Calculated properties

When orthorhombic GaZn$_{6}$Au$_{5}$ [#65] is calculated with r2SCAN, the unit cell volume is 376.3 Å³ and the number of formula units Z is 2.